Simulation summary

HSE predicts that a Li monovacancy (V_Li) in lithium tetraamidoaluminate (P21/c) (remark: further charges may be stable) has a (−/0) thermodynamic transition level above the valence band edge of 1.34 eV and a (−/0) thermodynamic transition level below the conduction band edge of 3.66 eV. r2SCAN+rVV10 with HSE06 band edges gives the S self-interstitial (S_i) in Cd2SeS (P-4m2) a (0/+) thermodynamic transition level above the valence band edge of 0.48 eV and a (0/+) thermodynamic transition level below the conduction band edge of 1.28 eV. M08-SO predicts that In3ScSe6 (R3) has a calculated direct band gap of 3.078 eV. r2SCAN+rVV10 gives Zn3La4Sb8 (I-42m) an electronic density of states at the Fermi level N(E_F) of 0.21 per eV per atom.